Compound; Space group; Method; Result
monoclinic Br2 Cl1 Ge1 Tl1; Cm, No. 8; r2SCAN+rVV10; "size of the Cl NMR quadrupolar coupling CQ 25.1 MHz; Cl NQR frequency ν_NQR (highest line) 12.6 MHz"
hexagonal Al1 Be3 Ta2; P63/mmc, No. 194; DFT (r2SCAN); "size of the Be NMR quadrupolar coupling CQ 0.336 MHz; Be NQR frequency ν_NQR (highest line) 0.170 MHz; EFG tensor eigenvalue Vzz for Al 2.48 ×10²¹ V/m²; quadrupole asymmetry parameter for aluminum 0.00; size of the Al NMR quadrupolar coupling CQ 8.79 MHz; Al NQR frequency ν_NQR (highest line) 2.64 MHz"
tetragonal Cu1 Ni1 Pt1; I4mm, No. 107; DFT (r2SCAN); "size of the Cu NMR quadrupolar coupling CQ 1.21 MHz; Cu NQR frequency ν_NQR (highest line) 0.604 MHz"
TiTa3O6; R-3; r2SCAN+U; "size of the Ta NMR quadrupolar coupling CQ 1152 MHz; Ta NQR frequency ν_NQR (highest line) 223 MHz"
trigonal Cs1 F6 Hf1 Rb1; P-31c, No. 163; DFT (r2SCAN); "size of the Rb NMR quadrupolar coupling CQ 13.7 MHz; Rb NQR frequency ν_NQR (highest line) 6.83 MHz; EFG tensor eigenvalue Vzz for Hf 7.27 ×10²¹ V/m²; quadrupole asymmetry parameter for hafnium 0.00; size of the Hf NMR quadrupolar coupling CQ 593 MHz; Hf NQR frequency ν_NQR (highest line) 127 MHz"
orthorhombic Ga1 La2 Pd2; Immm, No. 71; DFT (r2SCAN); "size of the Pd NMR quadrupolar coupling CQ 274 MHz; Pd NQR frequency ν_NQR (highest line) 81.7 MHz; EFG tensor eigenvalue Vzz for Ga -1.49 ×10²¹ V/m²; quadrupole asymmetry parameter for gallium 0.69; size of the Ga NMR quadrupolar coupling CQ 6.18 MHz; Ga NQR frequency ν_NQR (highest line) 3.33 MHz"
orthorhombic Gd1 Lu1 S3; Cmcm, No. 63; DFT (r2SCAN); "size of the Lu NMR quadrupolar coupling CQ 594 MHz; Lu NQR frequency ν_NQR (highest line) 126 MHz"
tetragonal Ni1 Pd1 Zn2; P4/mmm, No. 123; DFT (r2SCAN); "size of the Pd NMR quadrupolar coupling CQ 82.2 MHz; Pd NQR frequency ν_NQR (highest line) 24.7 MHz; EFG tensor eigenvalue Vzz for Zn -1.64 ×10²¹ V/m²; quadrupole asymmetry parameter for zinc 0.63; size of the Zn NMR quadrupolar coupling CQ 4.83 MHz; Zn NQR frequency ν_NQR (highest line) 1.36 MHz"
orthorhombic Co1 Np2 Rb1 S4; Cmcm, No. 63; DFT (r2SCAN); "size of the Co NMR quadrupolar coupling CQ 15.1 MHz; Co NQR frequency ν_NQR (highest line) 3.03 MHz"
triclinic C32H32CuN2O10; P-1, No. 2; r2SCAN+rVV10; "size of the Cu NMR quadrupolar coupling CQ 29.3 MHz; Cu NQR frequency ν_NQR (highest line) 15.0 MHz"
rhombohedral C2 Mn1 O6 Sr1; R-3, No. 148; r2SCAN+U; "size of the O NMR quadrupolar coupling CQ 7.61 MHz; O NQR frequency ν_NQR (highest line) 2.02 MHz"
monoclinic La6 N1 Zn2; P21/c, No. 14; DFT (r2SCAN); "size of the N NMR quadrupolar coupling CQ 0.272 MHz; N NQR frequency ν_NQR (highest line) 0.233 MHz"
triclinic Cu1 F11 Na1 Zr2; P-1, No. 2; r2SCAN+U; "size of the Cu NMR quadrupolar coupling CQ 135 MHz; Cu NQR frequency ν_NQR (highest line) 68.6 MHz; EFG tensor eigenvalue Vzz for Zr 6.52 ×10²¹ V/m²; quadrupole asymmetry parameter for zirconium 0.46; size of the Zr NMR quadrupolar coupling CQ 27.7 MHz; Zr NQR frequency ν_NQR (highest line) 8.02 MHz"
orthorhombic K2 Rb1 Te3; Cmcm, No. 63; r2SCAN+rVV10; "size of the K NMR quadrupolar coupling CQ 1.84 MHz; K NQR frequency ν_NQR (highest line) 1.04 MHz"
monoclinic Cl6 Na1 Nb1; P21/c, No. 14; r2SCAN+rVV10; "size of the Nb NMR quadrupolar coupling CQ 10.3 MHz; Nb NQR frequency ν_NQR (highest line) 1.71 MHz"
monoclinic F4 H8 N2 Zn1; P21/c, No. 14; r2SCAN+rVV10; "size of the Zn NMR quadrupolar coupling CQ 4.25 MHz; Zn NQR frequency ν_NQR (highest line) 1.25 MHz"
tetragonal Al2 Cu1 Si1 Sr1; I4mm, No. 107; DFT (r2SCAN); "size of the Cu NMR quadrupolar coupling CQ 8.50 MHz; Cu NQR frequency ν_NQR (highest line) 4.25 MHz; EFG tensor eigenvalue Vzz for Al 1.75 ×10²¹ V/m²; quadrupole asymmetry parameter for aluminum 0.77; size of the Al NMR quadrupolar coupling CQ 6.20 MHz; Al NQR frequency ν_NQR (highest line) 1.70 MHz"
CsMnFeCl6; P312; r2SCAN+U+rVV10; "size of the Mn NMR quadrupolar coupling CQ 4.53 MHz; Mn NQR frequency ν_NQR (highest line) 1.36 MHz; EFG tensor eigenvalue Vzz for Fe -0.29 ×10²¹ V/m²; quadrupole asymmetry parameter for iron 0.00; EFG tensor eigenvalue Vzz for Cl 8.70 ×10²¹ V/m²; quadrupole asymmetry parameter for chlorine 0.88"
orthorhombic In1 Sc1 Y2; Imm2, No. 44; DFT (r2SCAN); "size of the In NMR quadrupolar coupling CQ 38.8 MHz; In NQR frequency ν_NQR (highest line) 5.92 MHz"
monoclinic F8 Ga1 In2; C2/m, No. 12; DFT (r2SCAN); "size of the Ga NMR quadrupolar coupling CQ 23.9 MHz; Ga NQR frequency ν_NQR (highest line) 12.0 MHz"
tetragonal Ir1 Ni1 Zn1 Zr1; I-4m2, No. 119; DFT (r2SCAN); "size of the Ni NMR quadrupolar coupling CQ 3.10 MHz; Ni NQR frequency ν_NQR (highest line) 1.55 MHz; EFG tensor eigenvalue Vzz for Zn -0.63 ×10²¹ V/m²; quadrupole asymmetry parameter for zinc 0.00; size of the Zn NMR quadrupolar coupling CQ 1.87 MHz; Zn NQR frequency ν_NQR (highest line) 0.560 MHz"
trigonal Cs1 F6 K1 W1; P-31c, No. 163; r2SCAN+U; "size of the K NMR quadrupolar coupling CQ 2.66 MHz; K NQR frequency ν_NQR (highest line) 1.33 MHz; EFG tensor eigenvalue Vzz for W 37.6 ×10²¹ V/m²; quadrupole asymmetry parameter for tungsten 0.00; EFG tensor eigenvalue Vzz for F 8.02 ×10²¹ V/m²; quadrupole asymmetry parameter for fluorine 0.41"
Rb2Ag2TiSe4; C222; r2SCAN+rVV10; "size of the Ti NMR quadrupolar coupling CQ 7.64 MHz; Ti NQR frequency ν_NQR (highest line) 1.64 MHz; EFG tensor eigenvalue Vzz for Se 9.38 ×10²¹ V/m²; quadrupole asymmetry parameter for selenium 0.72"
orthorhombic Nb1 Pt3 Ta2; Pmma, No. 51; DFT (r2SCAN); "size of the Nb NMR quadrupolar coupling CQ 23.1 MHz; Nb NQR frequency ν_NQR (highest line) 3.77 MHz"
tetragonal Ba1 Ga2 Mg1 Ni1; P4/mmm, No. 123; DFT (r2SCAN); "size of the Mg NMR quadrupolar coupling CQ 16.8 MHz; Mg NQR frequency ν_NQR (highest line) 5.04 MHz; EFG tensor eigenvalue Vzz for Ni -0.87 ×10²¹ V/m²; quadrupole asymmetry parameter for nickel 0.00; size of the Ni NMR quadrupolar coupling CQ 3.40 MHz; Ni NQR frequency ν_NQR (highest line) 1.70 MHz"
monoclinic Al1 Au6 Ga2; C2/m, No. 12; DFT (r2SCAN); "size of the Al NMR quadrupolar coupling CQ 4.01 MHz; Al NQR frequency ν_NQR (highest line) 1.13 MHz"
tetragonal Ge4 Ir3 La2 Nb1; P-4m2, No. 115; DFT (r2SCAN); "size of the Nb NMR quadrupolar coupling CQ 26.3 MHz; Nb NQR frequency ν_NQR (highest line) 4.38 MHz"
TiMoAl6; P4/mmm; DFT (r2SCAN); "size of the Mo NMR quadrupolar coupling CQ 7.65 MHz; Mo NQR frequency ν_NQR (highest line) 2.29 MHz"
tetragonal Pt2 Ru1 V1; P4/mmm, No. 123; DFT (r2SCAN); "size of the Ru NMR quadrupolar coupling CQ 35.6 MHz; Ru NQR frequency ν_NQR (highest line) 10.7 MHz"
monoclinic ordered K0.5Na0.5GeCl3; C2/c, No. 15; r2SCAN+rVV10; "size of the Na NMR quadrupolar coupling CQ 1.69 MHz; Na NQR frequency ν_NQR (highest line) 0.944 MHz; EFG tensor eigenvalue Vzz for Ge -10.8 ×10²¹ V/m²; quadrupole asymmetry parameter for germanium 0.34; size of the Ge NMR quadrupolar coupling CQ 51.3 MHz; Ge NQR frequency ν_NQR (highest line) 8.47 MHz"
L-SbOF; -; r2SCAN+rVV10; "size of the O NMR quadrupolar coupling CQ 4.42 MHz; O NQR frequency ν_NQR (highest line) 1.30 MHz; EFG tensor eigenvalue Vzz for F 11.7 ×10²¹ V/m²; quadrupole asymmetry parameter for fluorine 0.15"
NaBaLaCl6; P-31c; r2SCAN+rVV10; "size of the Ba NMR quadrupolar coupling CQ 6.39 MHz; Ba NQR frequency ν_NQR (highest line) 3.20 MHz; EFG tensor eigenvalue Vzz for La 2.10 ×10²¹ V/m²; quadrupole asymmetry parameter for lanthanum 0.00; size of the La NMR quadrupolar coupling CQ 10.4 MHz; La NQR frequency ν_NQR (highest line) 2.24 MHz"